Simulation summary

We ran PET-OMat-S (machine-learned potential) on C54 titanium disilicide [#70] and found that its cell volume is 339.4 Å³, its number of formula units Z is 8 and its volume per atom is 14.14 Å³.

When D022 vanadium trialuminide is calculated with r2SCAN-L, the volume of the unit cell is 114.6 Å³ and the number of formula units Z is 2.

When the yttrium scandium aluminum nitride YSc₂AlN₄ [#139] is calculated with PET-OMAD-S (machine-learned potential), the unit-cell volume (16 atoms) is 182.4 Å³.

We ran PET-OMat-S (machine-learned potential) on Mg3Li2Au [P-3m1] and found that its unit cell volume (Z = 1) is 109.7 Å³.

We ran hybrid DFT (HSE06) on the sodium palladium sulfide Na₂PdS₂ [#36] and found that its unit cell volume (20 atoms) is 401.7 Å³.

We ran rSCAN on CaF2-type cobalt disilicide and found that its unit cell volume (12 atoms) is 149.9 Å³.

When the platinum telluride PtTe₅ [#10] is calculated with DFT (r2SCAN), the cell volume V is 180.8 Å³ and the number of atoms in the cell is 6.

We ran DFT (r2SCAN) on ordered Sc₀.₅In₀.₅N [#156] and found that its cell volume is 178.3 Å³ and its number of atoms in the cell is 12.

When ZrPtSi [Pnma] is calculated with DFT (r2SCAN), the unit cell volume is 196.2 Å³, the number of formula units Z is 4 and the volume per atom is 16.35 Å³.

When ordered HfS₁.₂₅Se₀.₇₅ [#8] is calculated with DFT-PBEsol, the unit cell volume (24 atoms) is 552.3 Å³.

We ran PET-OMAD-S (machine-learned potential) on the yttrium ruthenium silicide YRu₃Si₂ [#191] and found that its unit cell volume (Z = 1) is 94.05 Å³ and its volume per atom is 15.67 Å³.

We ran PET-OMat-S (machine-learned potential) on Hf2CN [P4/mmm] and found that its conventional cell volume is 48.38 Å³ and its number of formula units Z is 1.

We ran MACE-MPA-0 (machine-learned potential) on Rb₂TeBr₄I₂ [#12] and found that its cell volume V is 752.5 Å³ and its number of formula units Z is 2.

When the sodium lithium niobium bromide NaLiNb₂Br₁₂ [#7] is calculated with r2SCAN+rVV10, the cell volume is 920.8 Å³, the number of atoms in the cell is 32 and the volume per atom is 28.77 Å³.

When CaCl2-type calcium bromide [#58] is calculated with DFT (r2SCAN), the volume of the conventional unit cell (Z = 2) is 198.1 Å³ and the volume per atom is 33.01 Å³.

When Na2TiCl4 [Pbam] is calculated with DFT (r2SCAN), the unit cell volume is 316.1 Å³ and the number of formula units Z is 2.

When Hf5TiPdSb [Pmm2] is calculated with HISS, the unit cell volume (8 atoms) is 161.1 Å³.

We ran DFT-PBE on AgCoOS [#160] and found that its cell volume (hexagonal axes) is 159.1 Å³, its number of formula units Z is 3 and its volume per atom is 13.26 Å³.

We ran DFT (r2SCAN) on the scandium aluminum nitride Sc₂AlN₃ [#63] and found that its conventional cell volume is 251.1 Å³ and its number of formula units Z is 4.

When K2MnPdF6 [P21/c] is calculated with hybrid DFT (HSE06), the unit cell volume (Z = 2) is 302.8 Å³.

We ran DFT (r2SCAN) on KNa2CuC4 [R-3m] and found that its unit-cell volume (hexagonal axes, Z = 3) is 484.1 Å³.

We ran r2SCAN+U on Ca2FeAlO5 [Ima2] and found that its cell volume V (Z = 4) is 432.4 Å³.

We ran DFT-PBEsol on Cu₂HgSnSeTe₃ [#8] and found that its cell volume is 450.4 Å³ and its number of atoms in the cell is 16.

When the Ni-Au-Zn compound Ni₂AuZn₈ [#12] is calculated with DFT (r2SCAN), the cell volume is 294.6 Å³ and the number of atoms in the cell is 22.

When Si₅C₃Ge₂ [#160] is calculated with DFT-PBE, the cell volume V (hexagonal axes) is 416.4 Å³ and the number of formula units Z is 3.

We ran PET-MAD-S 1.6 (machine-learned potential) on Hf3NbC4 [P4/mmm] and found that its cell volume V (Z = 1) is 96.90 Å³ and its volume per atom is 12.11 Å³.

When ZnMn2O4 [I41/amd] is calculated with DFT (r2SCAN), the cell volume (28 atoms) is 301.0 Å³.

When KInS [P21/m] is calculated with DFT-PBEsol, the cell volume V (6 atoms) is 172.5 Å³ and the volume per atom is 28.75 Å³.

We ran rigid-ion Morse (force field) on ordered Sn₀.₅Si₀.₅O₂ [#186] and found that its conventional cell volume (12 atoms) is 270.4 Å³.

We ran r2SCAN+U on the rubidium magnesium neptunium bromide RbMgNpBr₆ [#163] and found that its unit cell volume (Z = 2) is 688.0 Å³ and its volume per atom is 38.22 Å³.

When BaAl2Ti2O8 [P-3] is calculated with DFT (r2SCAN), the volume of the unit cell is 212.7 Å³ and the number of atoms in the cell is 13.

When VSnS3Se [Pm] is calculated with r2SCAN+D3(BJ), the cell volume V is 128.3 Å³ and the number of formula units Z is 1.